Simulation summary

When tetragonal SrAuBi (P4/nmm) is calculated with TM, the theoretical band gap is 0.00 eV. When orthorhombic Sr2Rh5Si4 (Fmmm) is calculated with r²SCAN, the permittivity at 633 nm (ε1) is 0.09 and the permittivity at 633 nm (ε2) is 11. We ran r²SCAN on ScCoSb (P-62m) (remark: metallic, and in good metals electrons carry most of the heat) and found that its bulk over shear modulus is 1.98, its longitudinal sound speed is 5.02 km/s, its transverse sound speed is 2.76 km/s, its mean sound speed is 3.08 km/s, its Debye temperature is 350 K and its minimum lattice thermal conductivity is 0.86 W/(m K). When hexagonal Ba3La2Ge2Se4 (P63/mmc) is calculated with r²SCAN+rVV10, the shear modulus is 26 GPa and the Young's modulus is 67 GPa. When cubic Ru2Si (Fm-3m) (at 12 GPa) is calculated with DFT-LDA (remark: without LO-TO splitting), the top optical phonon is 445 cm⁻¹. We ran r²SCAN on tetragonal ordered PtS0.5Se0.5 (P-4m2) and found that its lowest optical phonon at the zone centre (negative if imaginary) is 98.96 cm⁻¹. When tetragonal Hf2RuIr (P4/mmm) is calculated with r²SCAN, the mean Bader charge (Hf) is 1.67 e, the mean Bader charge (Ru) is -1.48 e and the mean Bader charge (Ir) is -1.86 e. We ran r²SCAN on rhombohedral Fe3Pt (R-3m) and found that its width of hyperbolic range is 0.00 eV and its mean interband ε2 from 800 to 2500 nm is 30. When rhombohedral YHBrCl (R3m) is calculated with r²SCAN+rVV10, the energy above hull is 2 meV/atom, the cohesive energy is 4.30 eV/atom and the density is 4.09 g/cm³. We ran r²SCAN+U on the (101) surface of Ti2VO4 (C2/m) and found that its surface energy is 1.18 J/m². We ran GGA-PBEsol on MgHfO3 (R3c) and found that its theoretical smallest direct gap is 5.222 eV. We ran r²SCAN on orthorhombic ZrNi2Cu (Pmmn) and found that its mean Bader charge (Zr) is 1.58 e, its mean Bader charge (Ni) is -0.59 e and its mean Bader charge (Cu) is -0.40 e. We ran r²SCAN on Mo8Fe (I4/mmm) and found that its states at the Fermi level per eV per atom of its element (Mo 4d) is 0.45 and its states at the Fermi level per eV per atom of its element (Fe 3d) is 0.30. We ran r²SCAN on tetragonal Sc4RuAg3 (P4/mmm) and found that its shear modulus is 38.3 GPa, its Young's modulus is 102 GPa, its Poisson ratio is 0.33, its density is 6.62 g/cm³, its hydrostatic bulk modulus is 99.5 GPa and its universal anisotropy index is 0.32. We ran r²SCAN on Zn2Si2AsP3 (C2) and found that its mean Bader basin volume (Zn) is 14.5 Å³, its mean Bader basin volume (Si) is 9.7 Å³, its mean Bader basin volume (As) is 27.7 Å³ and its mean Bader basin volume (P) is 26.6 Å³. When H at an interstitial site next to a vacancy on the Al sublattice in theta-aluminum(III) oxide (C2/m) is calculated with HSE (remark: v_Al–H_i(-4) may not be converged), the transition level above valence band (-2/-4) is 6.30 eV and the transition level below conduction band (-2/-4) is 0.27 eV.